DFT results

When the La2TiO5 (001)/ZnGeP2 (110) interface is calculated with r2SCAN+rVV10, the ideal work of separation is 1.27 J/m2, the shortest distance across the interface is 1.81 Å and the interface dipole (ID) is -2.38 eV.
When F-43m ZnS(100) on Cmc21 Ge2ON2(110) is calculated with r2SCAN+rVV10, the ideal work of separation is 1.93 J/m2, the shortest distance across the interface is 1.95 Å and the interface dipole (ID) is -0.541 eV.
When R-3m Sb2Te3(0001) on P-3m1 BaMg2As2(0001) is calculated with r2SCAN+rVV10, the ideal work of separation is 0.53 J/m2, the shortest distance across the interface is 2.92 Å and the interface dipole (ID) is 0.58 eV.
We ran r2SCAN+rVV10 on P-3m1 Ni2In3(0001) on P63/mmc Cr2AlC(0001) and found that its ideal work of separation is 3.10 J/m2, its shortest distance across the interface is 2.57 Å and its contact potential difference Φ(film) − Φ(substrate) is -0.39 eV.
We ran r2SCAN+rVV10 on the MgGeO3 (010)/InVO4 (001) interface and found that its ideal work of separation is 1.71 J/m2, its shortest distance across the interface is 1.89 Å and its interface dipole (ID) is 0.88 eV.
We ran r2SCAN+rVV10 on the CdSnAs2 (101)/CdSnP2 (101) interface, fit 3 and found that its work of separation W_sep is 1.52 J/m2, its minimum film–substrate interatomic distance is 2.53 Å and its interfacial dipole step Δ_dip is -0.10 eV.
When Pbca PdSe2(001) on F-43m SiGe(110) is calculated with r2SCAN+rVV10, the ideal work of separation is 0.88 J/m2 and the shortest distance across the interface is 2.31 Å.
We ran r2SCAN+rVV10 on bilayer ScPS4 (remark: this method failed a lab check: work of separation) and found that its W_sep is 0.231 J/m2.
When the CoPt (101)/Ni2In3 (10-10) interface is calculated with r2SCAN+rVV10, the ideal work of separation is 3.22 J/m2, the shortest distance across the interface is 2.46 Å and the contact potential difference Φ(film) − Φ(substrate) is 0.95 eV.
We ran r2SCAN+rVV10 on Pnma LaBO3(100) on R-3 ZnPtF6(01-12) and found that its ideal work of separation is 0.85 J/m2, its shortest distance across the interface is 1.91 Å and its interface dipole (ID) is -1.74 eV.
We ran r2SCAN+rVV10 on the NaYS2 (0001)/TbPO4 (100) interface and found that its ideal work of separation is 0.358 J/m2, its shortest distance across the interface is 2.32 Å and its interface dipole (ID) is -0.632 eV.
We ran r2SCAN+rVV10 on the ZnSnF6 (01-12)/cubic BN (110) interface and found that its ideal work of separation is 0.79 J/m2, its shortest distance across the interface is 1.45 Å and its interface dipole (ID) is 0.87 eV.